Calculated properties

Sr2RuH6 (space group Fm-3m) by r²SCAN -> mass density 4.29 g/cm3, formation energy ΔEcp relative to the most competing phases -260 meV per atom, crystal binding energy relative to isolated atoms 3.36 eV atom⁻¹ [expt.: density 4.25 g/cm³ (fluorite-type metal lattice)]